γ-GeSe in P63mc by r2SCAN+D4 -> total magnetic moment per formula unit 0.00 μB
AlCrF6 in R-3 by r2SCAN+U -> net magnetic moment 3.00 μB/formula unit
Ba2BiMgO6 in Fm-3m by r2SCAN -> total magnetic moment per formula unit 1.0 μB
K2Pd2Sb in R-3m by r2SCAN -> magnetic moment 0.00 μB/formula unit
K4ZnPF3 in P63/mmc by r2SCAN+rVV10 -> magnetic moment per formula unit 0.00 μB
WSeS in R3m by r2SCAN -> M_tot 0.00 μB per formula unit
Sr2MnFeO5 in P4/mmm by r2SCAN (remark: the magnetic order is undecided) -> net magnetic moment 0.00 μB per formula unit
CsCl-type NiMn by AM05 -> total magnetic moment per formula unit 4.32 μB
NbNiSi2 in P4/nmm by PBEsol -> net moment 0.16 μB/formula unit
FeNiCu2 in P4mm by r2SCAN -> net magnetic moment 3.47 μB/formula unit
LiCaBN2 in P4/nmm by r2SCAN -> total magnetic moment per formula unit 0.00 μB
Bi8Sc7Ir(BO3)16 in R-3 by r2SCAN -> net magnetic moment 0.00 μB/formula unit
MnPt9Al2 in P4/mmm by r2SCAN -> magnetic moment 4.54 μB per formula unit
NaLiHg2As2 in P-3m1 by r2SCAN -> magnetic moment 0.00 μB per formula unit
NiSb2Te5 in C2/m by r2SCAN+rVV10 -> total spin moment per formula unit 0.00 μB
RbNaPuBr6 in P-31c by r2SCAN+U -> total magnetic moment 4.00 μB per formula unit